Computed values

GdSH (space group P4/nmm), under an applied pressure of 4 GPa / BEEF-vdW / maximum spin magnetic moment on a single atom 6.758 μB
Cu2VCl6 (space group R3) / vdW-DF2 / maximum spin magnetic moment on a single atom 1.466 μB
manganese antimonate (space group P-31m), (11-20) surface plane, 5.2 Å thick / DFT (PBEsol) / maximum spin magnetic moment on a single atom 1.018 μB
MgMnSe2 (space group P4/nmm), 2 + 2 superlattice / MVS (remark: not the ground state) / maximum spin magnetic moment on a single atom 4.509 μB
Ba2YOsO6 (space group Fm-3m), Hf substituting for Y, 1 in 4 / mBEEF (remark: not the ground state; doubtful: differences from other cells or methods may come from unequal k-meshes, smearings or other settings) / maximum spin magnetic moment on a single atom 2.072 μB